Computed values

SrVFeO4 in Cm was studied in PBE+U, where its unit cell volume equals 846.7 Å³ and its number of atoms in the cell equals 56.
Within r2SCAN+rVV10, uranyl sulfate in C2/c is found to have a unit-cell volume of 486.4 Å³ and a number of formula units Z of 4.
Within GGA-PBEsol, Heusler MnFe2Al in Fm-3m (remark: not the ground state) is found to have a conventional cell volume (Z = 4) of 175.6 Å³ and a volume per atom of 10.98 Å³.
Within SevenNet-0 (machine-learned potential), alpha-germanium telluride in R3m is found to have a unit cell volume (hexagonal axes, Z = 3) of 170.6 Å³.
LiNb2O5 in Cmcm was studied in r²SCAN, where its conventional cell volume (32 atoms) equals 400.6 Å³.
pyrite-type lead dioxide was studied in SevenNet-0 (machine-learned potential), where its volume of the unit cell equals 162.8 Å³, its number of atoms in the cell equals 12 and its volume per atom equals 13.56 Å³.
Within r²SCAN, NaGdTe2 in R-3m is found to have a conventional cell volume (hexagonal axes) of 387.8 Å³ and a number of formula units Z of 3.
SnSi5 in P3m1 was studied in GFN1-xTB (tight binding), where its conventional cell volume equals 140.4 Å³ and its number of atoms in the cell equals 6.